Compound, Space group, System, Method, Result
ZrIrAl, "Amm2, no. 38", -, DFT (r2SCAN), mean Bader charge (Zr) 1.50 e; mean Bader charge (Ir) -2.41 e; mean Bader charge (Al) 0.91 e
Tl4TiS4, "P21/c, no. 14", -, hybrid DFT (HSE06), theoretical least direct gap 2.97 eV; theoretical band gap with spin-orbit coupling 2.72 eV; theoretical least direct gap with spin-orbit coupling 2.76 eV
TiCrSb, "Pnma, no. 62", -, r2SCAN with spin–orbit coupling, "orbital moments (spins along b, Ti) -0.009 μB"
TiIr2, "Cmmm, no. 65", -, r2SCAN+D3(BJ)-ATM, volume 14.4 Å³ per atom
YBiSe3, "R3m, no. 160", at 300 K, r2SCAN+rVV10, median free path (heat carriers) 40 nm; median speed (heat carriers) 1.7 km/s; median lifetime (heat carriers) 20 ps
Zr3GeO8, "I-42m, no. 121", -, DFT (r2SCAN), electronic permittivity 4.79; ionic permittivity 18.3; refractive index 2.19; birefringence 0.085; reflectance below the gap 0.139; electronic polarisability 17.6 Å³ per formula unit
Na2AgAsSe4, "I-4, no. 82", -, r2SCAN+rVV10 shifted to the HSE06 gap, refractive index at 589 nm (across c) 3.69; refractive index at 589 nm (along c) 2.95
cubic YB12(111)/rhombohedral Y2C(0001), -, -, r2SCAN+rVV10, shortest distance across 2.45 Å
NiAu5Zn4, P4/mmm, -, DFT (r2SCAN), mean interband ε2 from 800 to 2500 nm 37
C12H16BrFN2Pd, P-1, -, r2SCAN+rVV10, energy above hull 213 meV/atom; cohesive energy 4.58 eV/atom; density 1.96 g/cm³
SrCa3Zn2, P4mm, -, DFT-PBEsol, lowest optical phonon at the zone centre (negative if imaginary) 47.25 cm⁻¹
Ca2LaIrO6, "P21/c, no. 14", -, DFT (r2SCAN), bulk over shear modulus 2.53; longitudinal sound speed 5.65 km/s; transverse sound speed 2.88 km/s; mean sound speed 3.22 km/s; Debye temperature 401 K; minimum lattice thermal conductivity 1.1 W/(m K)
GeNb5Se8, "C2/m, no. 12", -, DFT (r2SCAN), "spin polarisation of the current, negative for the minority spin 0.00 %; lowest plasma frequency of any direction 1.02 eV; highest plasma frequency of any direction 2.33 eV; resistivity times mean free path 48.4 10⁻¹⁶ Ω m²; resistivity times mean free path, along the best axis 29.4 10⁻¹⁶ Ω m²; resistivity times mean free path, along the worst axis 113.0 10⁻¹⁶ Ω m²"
MnGaAl2, I4/mmm, -, DFT (r2SCAN), formation energy -0.17 eV per atom
LaBiO4, "C2/c, no. 15", "neutral bismuth vacancy, Bi-rich", DFT (r2SCAN), formation energy 6.04 eV
TiSSe, "Pmn21, no. 31", -, rVV10, density of states within about 0.4 eV of the Fermi level 0.340 states/eV per atom
Ca3BiRu4O14, "R-3m, no. 166", -, DFT (r2SCAN), largest spin moment within a sphere 1.41 μB
Ag2GeTe2S, "Cmc21, no. 36", strontium on the silver site, r2SCAN+rVV10 with HSE06 band edges, transition level above valence band (+1/0) 0.45 eV; transition level below conduction band (+1/0) 0.23 eV; transition level above valence band (0/-1) 0.46 eV; transition level below conduction band (0/-1) 0.22 eV
Hf6C, "P-31m, no. 162", (10-10) slab, DFT (r2SCAN), surface energy 1.82 J/m²
SrMg3SiN4, I41/a, "Co on Mg's site, site 16f at 0.02 0.41 0.56, in the growth that favours it most", r2SCAN with HSE06 band edges, formation energy with Fermi level at valence band top (charge +3) -0.32 eV; formation energy with Fermi level at valence band top (charge +2) -0.35 eV; formation energy with Fermi level at valence band top (charge +1) 0.02 eV; formation energy with Fermi level at valence band top (charge 0) 1.33 eV; formation energy with Fermi level at valence band top (charge -1) 4.00 eV; formation energy with Fermi level at valence band top (charge -2) 7.48 eV
C8H6CuN3, "P21/c, no. 14", -, r2SCAN+rVV10, "electrons per atom (filled shells, H 1s) 0.7; band centre from the valence band top (filled shells, H 1s) -7.41 eV"
InAl3N4, Cm, -, DFT (r2SCAN), formation energy -1.17 eV per atom
Li3CeSc2Se6, "C2/m, no. 12", -, DFT (r2SCAN), net magnetic moment 0.08 μB per atom
VRe, "Imma, no. 74", -, DFT (r2SCAN), bulk modulus 299 GPa